First-principles data

MoMgCa$_{2}$O$_{6}$ in #14, 600 K by r2SCAN -> 50% quantile of the κ$_{L}$-weighted phonon frequency distribution 77 cm-1, 90% quantile of the κ$_{L}$-weighted phonon frequency distribution 273 cm-1
Tl2TeS3 in Pnma, at 300 K by r2SCAN+rVV10 -> 50% quantile of the κ$_{L}$-weighted phonon frequency distribution 20 cm-1, 90% quantile of the κ$_{L}$-weighted phonon frequency distribution 73 cm-1
NiZrTeO6 in P-31c, at 300 K by r2SCAN+U -> 50% quantile of the κ$_{L}$-weighted phonon frequency distribution 64 cm-1, 90% quantile of the κ$_{L}$-weighted phonon frequency distribution 259 cm-1
SrHfTeO6 in P-31c, at 300 K by r2SCAN -> 50% quantile of the κ$_{L}$-weighted phonon frequency distribution 53 cm-1, 90% quantile of the κ$_{L}$-weighted phonon frequency distribution 129 cm-1
AlRhFeTi in #216, 600 K by r2SCAN -> 50% quantile of the κ$_{L}$-weighted phonon frequency distribution 140 cm-1, 90% quantile of the κ$_{L}$-weighted phonon frequency distribution 266 cm-1
RuSr$_{3}$O$_{6}$ in #148, 300 K by r2SCAN -> 50% quantile of the κ$_{L}$-weighted phonon frequency distribution 47 cm-1, 90% quantile of the κ$_{L}$-weighted phonon frequency distribution 118 cm-1
trirutile Ta$_{2}$ZnO$_{6}$, 300 K by r2SCAN -> 50% quantile of the κ$_{L}$-weighted phonon frequency distribution 68 cm-1, 90% quantile of the κ$_{L}$-weighted phonon frequency distribution 272 cm-1
Ir$_{2}$NiCa$_{7}$O$_{12}$ in #155, 300 K by r2SCAN+U -> 50% quantile of the κ$_{L}$-weighted phonon frequency distribution 56 cm-1, 90% quantile of the κ$_{L}$-weighted phonon frequency distribution 195 cm-1
AlMnLa$_{3}$Se$_{7}$ in #173, 600 K by r2SCAN+rVV10 -> 50% quantile of the κ$_{L}$-weighted phonon frequency distribution 29 cm-1, 90% quantile of the κ$_{L}$-weighted phonon frequency distribution 79 cm-1
NbFeCa$_{2}$O$_{6}$ in #14, 600 K by r2SCAN+U -> 50% quantile of the κ$_{L}$-weighted phonon frequency distribution 87 cm-1, 90% quantile of the κ$_{L}$-weighted phonon frequency distribution 266 cm-1
SnSr$_{4}$O$_{6}$ in #167, 600 K by r2SCAN -> 50% quantile of the κ$_{L}$-weighted phonon frequency distribution 59 cm-1, 90% quantile of the κ$_{L}$-weighted phonon frequency distribution 235 cm-1
alpha-Sn, 600 K by r2SCAN -> 50% quantile of the κ$_{L}$-weighted phonon frequency distribution 29 cm-1, 90% quantile of the κ$_{L}$-weighted phonon frequency distribution 71 cm-1
BaC$_{2}$O$_{2}$N$_{2}$ in #167, 600 K by r2SCAN -> 50% quantile of the κ$_{L}$-weighted phonon frequency distribution 42 cm-1, 90% quantile of the κ$_{L}$-weighted phonon frequency distribution 109 cm-1
YPS in Pnma, at 600 K by r2SCAN -> 50% quantile of the κ$_{L}$-weighted phonon frequency distribution 83 cm-1, 90% quantile of the κ$_{L}$-weighted phonon frequency distribution 182 cm-1
Ga$_{4}$Fe$_{3}$ in #12, 600 K by r2SCAN -> 50% quantile of the κ$_{L}$-weighted phonon frequency distribution 45 cm-1, 90% quantile of the κ$_{L}$-weighted phonon frequency distribution 168 cm-1
MnInCr4Se8 in F-43m, at 600 K by r2SCAN -> 50% quantile of the κ$_{L}$-weighted phonon frequency distribution 43 cm-1, 90% quantile of the κ$_{L}$-weighted phonon frequency distribution 104 cm-1
Al$_{4}$P$_{6}$S$_{18}$ in #5, 600 K by r2SCAN+rVV10 -> 50% quantile of the κ$_{L}$-weighted phonon frequency distribution 49 cm-1, 90% quantile of the κ$_{L}$-weighted phonon frequency distribution 92 cm-1
In$_{2}$TeS$_{4}$ in #87, 300 K by r2SCAN+rVV10 -> 50% quantile of the κ$_{L}$-weighted phonon frequency distribution 37 cm-1, 90% quantile of the κ$_{L}$-weighted phonon frequency distribution 91 cm-1
Sn$_{3}$Sr$_{2}$O$_{8}$ in #12, 300 K by r2SCAN -> 50% quantile of the κ$_{L}$-weighted phonon frequency distribution 57 cm-1, 90% quantile of the κ$_{L}$-weighted phonon frequency distribution 136 cm-1
GaSe$_{2}$ in #2, 300 K by r2SCAN+rVV10 -> 50% quantile of the κ$_{L}$-weighted phonon frequency distribution 43 cm-1, 90% quantile of the κ$_{L}$-weighted phonon frequency distribution 102 cm-1
zinc-blende AlP, 600 K by r2SCAN -> 50% quantile of the κ$_{L}$-weighted phonon frequency distribution 114 cm-1, 90% quantile of the κ$_{L}$-weighted phonon frequency distribution 212 cm-1
SnTiO$_{4}$ in #8, 300 K by r2SCAN -> 50% quantile of the κ$_{L}$-weighted phonon frequency distribution 76 cm-1, 90% quantile of the κ$_{L}$-weighted phonon frequency distribution 197 cm-1
cubic Cu$_{3}$N, 300 K by r2SCAN -> 50% quantile of the κ$_{L}$-weighted phonon frequency distribution 96 cm-1, 90% quantile of the κ$_{L}$-weighted phonon frequency distribution 268 cm-1
Cu$_{2}$B$_{2}$Se$_{3}$S in #5, 300 K by r2SCAN -> 50% quantile of the κ$_{L}$-weighted phonon frequency distribution 44 cm-1, 90% quantile of the κ$_{L}$-weighted phonon frequency distribution 86 cm-1